Calculated properties

With r2SCAN+rVV10, we obtain for the ZrO2 (111) [Fm-3m]/ZrS2 monolayer interface (remark: this method missed its lab check) an out-of-plane high-frequency dielectric constant of the film of 5.34.
With r2SCAN, we obtain for Ho2SmPmN4 (P2/m, no. 10) (remark: 4f levels left out) an energy above the hull (EAH) of 19 meV atom⁻¹ and a mass density of 9.24 g/cm3.
Calculations on the RuAl (110) [Pm-3m]/Sb2Te3 (0001) [R-3m] interface with r2SCAN+rVV10 (remark: this method failed a lab check: work of separation) yield a work of separation W_sep of 1.43 J m-2.
With r2SCAN, we obtain for Al7BN8 (Cm, no. 8) (remark: signs depend on the cell's orientation) a piezoelectric modulus d31 of 0.1 pC/N, a piezoelectric modulus d32 of 1.4 pC/N, a piezoelectric modulus d33 of -1.3 pC/N and a piezoelectric modulus d35 of 0.5 pC/N.